1. rhombohedral NaLuMg6S8 (R-3m, no. 166), temperature: 300: r²SCAN lattice thermal conductivity along c at 300 K by the Boltzmann equation in r2SCAN 2.14 W/(m K)
2. monoclinic CsAlTe2 (C2/c, no. 15), temperature: 300: r²SCAN lattice thermal conductivity along c at 300 K by the Boltzmann equation in r2SCAN 0.25 W/(m K)
3. orthorhombic IrAsS (Pca21, no. 29), temperature: 300: r²SCAN+rVV10 lattice thermal conductivity along c at 300 K by the Boltzmann equation in r2SCAN 40.67 W/(m K)
4. rhombohedral Ni3GeO8 (R-3m, no. 166), temperature: 300: r²SCAN lattice thermal conductivity along c at 300 K by the Boltzmann equation in r2SCAN 61.42 W/(m K), rise in the lattice thermal conductivity in r2SCAN at 300 K with one isotope of each element 7.2 %